Cd$_{4}$AsPI$_{2}$ (space group I$\bar{4}$2m, no. 121) / r2SCAN+rVV10 / ρ$_{calc}$ 5.22 g/cm^3 / energy above the lowest-energy combination of other phases 36 meV atom⁻¹ / cohesive energy (E$_{coh}$) 2.18 eV atom⁻¹
K4Rh3IrSe8 (space group R-3m) / DFT-r2SCAN / minimum Ir–Se interatomic distance 2.53 Å / minimum Rh–Se interatomic distance 2.53 Å / minimum K–Se interatomic distance 3.23 Å
Gd$_{3}$MoO$_{7}$ (space group P2$_{1}$2$_{1}$2$_{1}$, no. 19) / r2SCAN+U / average volume per atom 13 Å^3/atom
Tl$_{2}$Ni$_{2}$O$_{7}$ (space group C2, no. 5) / AMSET without the carriers' screening of phonons (r2SCAN's bands fitted to HSE06's, with spin-orbit coupling) / ratio of POP to total scattering rate for electrons in the pristine crystal at T = 900 K 92 % / ratio of the maximum n-type power factor along the best axis to the worst-axis power factor at the same carrier concentration (AMSET, 900 K) 2.1 / n-type PF_max at 900 K (AMSET, best axis) 6.7 μW/(cm K²) / electron conductivity σ$_{n}$ at 900 K (10¹⁹ electrons/cm³, AMSET) 2 S/cm / electron drift mobility μ computed using AMSET at a carrier density of 10¹⁹ cm⁻³ and 900 K 1 cm2/V·s
BeZnSi$_{2}$As$_{4}$ (space group I$\bar{4}$, no. 82), at 600 K / DFT-r2SCAN / phonon frequency at 50% of cumulative κ$_{lat}$ (grain size 100 nm) 74 1/cm / phonon frequency at 90% of cumulative κ$_{lat}$ (grain size 100 nm) 156 1/cm
TlBiPo$_{2}$ (space group R$\bar{3}$m, no. 166) / r2SCAN+rVV10 / average second-order on-site IFC of Tl atoms 25 N/m / average second-order on-site IFC of Bi atoms 53 N/m / average second-order on-site IFC of Po atoms 56 N/m
GeSiCSn (space group Cc, no. 9) / PET-MAD-S 1.6+D3(BJ) (machine-learned potential) / lowest optical phonon frequency at Γ (imaginary shown as negative) 106.2 1/cm
LaSbF$_{8}$ (space group P2$_{1}$/m, no. 11), positive charge carriers (holes) / r2SCAN + spin-orbit coupling (remark: The holes are so heavy that they may hop rather than move in bands, which the calculation assumes) / 900 K Seebeck coefficient when doped to 1e+18 carriers per cubic centimeter 862 μV K⁻¹ / 900 K Seebeck coefficient when doped to 1e+19 carriers per cubic centimeter 663 μV K⁻¹ / 900 K Seebeck coefficient when doped to 1e+20 carriers per cubic centimeter 465 μV K⁻¹ / 900 K Seebeck coefficient when doped to 1e+21 carriers per cubic centimeter 266 μV K⁻¹
C$_{16}$H$_{16}$O$_{2}$ (space group P2$_{1}$/c, no. 14) / r2SCAN+rVV10 shifted to the HSE06 gap / refractive index for 589 nm light polarised at an angle of 15° to the a-axis 2.85 / refractive index at 42° from [001] at a wavelength of 589 nm 2.05 / refractive index n along [010] at λ = 589 nm 2.32
NbW$_{2}$AgAl$_{5}$ (space group C2, no. 5), -0.5% biaxial strain in the (100) plane / WC / DOS within ~0.2 eV of E$_{F}$ 0.549 states/eV per atom
Pb2NbO2(SeO3)2Cl (space group P21) / BEEF-vdW / theoretical lowest direct bandgap 2.53 eV
HfCr$_{2}$ (space group P6$_{3}$/mmc, no. 194) / DFT-r2SCAN / Fermi-level density of states g(E$_{F}$) in the presence of SOC 0.59 per eV per atom / cohesive energy per atom with spin-orbit coupling (SOC) 4.23 eV atom⁻¹
Ba2SrSnO (space group Imma) / r2SCAN+rVV10 / density of states at the Fermi level 0.016 per eV per atom
Sr2PtScO6 (space group C2/m) / DFT-r2SCAN / strontium electric field gradient (V$_{zz}$) -2.47 ×10²¹ V/m² / Sr-site field-gradient asymmetry parameter 0.48 / absolute value of the nuclear quadrupole coupling constant of strontium 18.2 MHz / position of the highest-frequency peak in the strontium NQR spectrum 2.98 MHz / scandium electric field gradient (V$_{zz}$) 0.36 ×10²¹ V/m² / Sc-site field-gradient asymmetry parameter 0.19
BaAgGaGe$_{2}$ (space group I$\bar{4}$m2, no. 119) / DFT-r2SCAN / average volume per atom 23 Å^3/atom
IrSn in contact with AlGaN$_{2}$ (000$\bar{1}$) / r2SCAN with HSE06 band edges (remark: this method failed its lab check) / φ$_{Bn}$ 2.00 eV / φ$_{Bp}$ 2.18 eV
strontium tin oxide (space group Cmcm, no. 63) / DFT-r2SCAN / ΔE$_{hull}$ 68 meV atom⁻¹ / cohesive energy (E$_{coh}$) 5.13 eV atom⁻¹ / ρ$_{calc}$ 6.38 g/cm^3 / formation enthalpy with spin-orbit coupling -2.409 eV atom⁻¹ [experimental value: SrSnO3 (orthorhombic, Pnma): density = 6.56 g/cm³ (powder, X-ray density)]
C$_{13}$H$_{11}$ClCuN$_{3}$ (space group Cmc2$_{1}$, no. 36), substitutional O on the Cl site (OCl) / r2SCAN+rVV10 with HSE06 band edges (remark: further charges may be stable) / zero-phonon line energy E$_{ZPL}$ for capture of a hole by the defect with charge -1 2.03 eV / reorganization energy for hole capture by the q = -1 defect 0.38 eV / ⟨ħω⟩ (h⁺ capture, initial q = -1) 83 meV / classical hole capture barrier from the configuration coordinate diagram (initial charge -1) 1.78 eV / PL peak position for radiative hole capture by the -1 charge state 1.65 eV / PL FWHM (300 K, hole capture, initial charge -1) 0.44 eV
Hg3BeTe4 (space group P-43m) / r2SCAN+rVV10 / energy separation ΔE to the next valence band 0.00 eV
Sr$_{2}$Pt$_{4}$GaSn$_{3}$ (space group P$\bar{4}$m2, no. 115) / DFT-r2SCAN / spectral extent of optical hyperbolicity 0.00 eV / ⟨ε$_{2}$^inter⟩ (800–2500 nm) 37
Na2HfO3 (space group Pnma) / DFT-r2SCAN / ρ$_{calc}$ 5.43 g/cm^3 / energy above the lowest-energy combination of other phases 168 meV atom⁻¹ / cohesive energy (E$_{coh}$) 5.55 eV atom⁻¹
cadmium diphosphide (space group I4$_{1}$22, no. 98) / DFT-r2SCAN / electron–LO-phonon coupling constant α$_{e}$ 0.469 / stabilisation energy of the electron polaron 9.7 meV / polaronic electron mass 0.35 m₀ / Frohlich coupling strength for holes 0.525 / E$_{bind}$ of the hole polaron 11 meV / hole polaron effective mass 0.58 m₀
Cu$_{6}$GeMoS$_{8}$ (space group P6$_{3}$mc, no. 186) / DFT-r2SCAN / B/G ratio 2.31 / P-wave velocity V$_{P}$ 4.86 km s⁻¹ / transverse sound velocity 2.54 km s⁻¹ / average sound velocity 2.85 km s⁻¹ / T$_{Debye}$ 319 K / theoretical minimum κ$_{L}$ 0.78 W m-1 K-1
Y$_{2}$Zn$_{2}$InAl (space group Cm, no. 8) / DFT-r2SCAN / magnetization 0.023 T / spin polarization P at the Fermi energy 23 %
β-cristobalite SiO2 (space group I-42d) / HSE06+BSE / binding energy E$_{b}$ of the lowest-energy direct exciton 1.392 eV / reflectance at 589 nm 4.491 % / n at 589 nm 1.538 [experimental value: SiO2 (amorphous): refractive index = 1.46 (glass); SiO2 (α-quartz, P3121): exciton binding energy = 0.6 eV (single crystal, approximate, absorption edge minus first exciton peak)]
Sc(OH)$_{2}$Cl (space group P2$_{1}$/m, no. 11) / r2SCAN+rVV10 / in-plane effective electron mass m*$_{e}$,∥ 2.9 m₀ / electron density-of-states effective mass 2.7 m₀ / CB effective density of states at 300 K 1.1e+20 per cm³ / energy separation to the next conduction band 0.31 eV / hole eff. mass 1.8 m₀ / in-plane hole effective mass 1.5 m₀
Fe$_{5}$Ge (space group Cmmm, no. 65) / DFT-r2SCAN / number of electrons in occupied 3d states per Fe atom 6.8 / band center ε_3d − E$_{F}$ of occupied Fe states -2.68 eV / number of electrons in occupied 4s states per Ge atom 1.5 / band center ε_4s − E$_{F}$ of occupied Ge states -9.85 eV / number of electrons in occupied 4p states per Ge atom 3.3 / band center ε_4p − E$_{F}$ of occupied Ge states -4.62 eV
Li3Nd3Te2O12 (space group Ia-3d) / DFT-r2SCAN / orientation-averaged dn/dp 0.50 10⁻³ per GPa / stress-optical constant C$_{max}$ 3.02 per TPa / highest AO figure of merit for longitudinal acoustic waves 0.18 10⁻¹⁵ s³/kg / max. Brillouin FOM (n⁷p²/ρv) 12.0 10⁻⁹ m² s/kg
Mg$_{5}$Y (space group Cmmm, no. 65), +3.6% shear strain between [001] and [100] / HSE12s / DOS within ~0.2 eV of E$_{F}$ 0.482 states/eV per atom / strain-induced change in total energy 3.505 meV atom⁻¹ / stress in shear 1.254 GPa
P$\bar{4}$m2 HgCdTe$_{2}$ (100) [zincblende (110)]/I4/mmm Ba$_{2}$ZnN$_{2}$ (110) heterojunction, coincidence cell 3 / r2SCAN+rVV10 with HSE06 band edges / valence band discontinuity ΔE$_{v}$ (positive if higher in HgCdTe$_{2}$) 0.154 eV / conduction band discontinuity ΔE$_{c}$ (positive if higher in HgCdTe$_{2}$) -0.597 eV
ScPd2Ga on AlGaAs2(001) / DFT-r2SCAN / interfacial energy 0.69 J/m^2
C$_{2}$N$_{2}$Te$_{2}$Se (space group Pnma, no. 62), at 1 GPa / PBE0-1/3 / theoretical E$_{g}$^dir 3.162 eV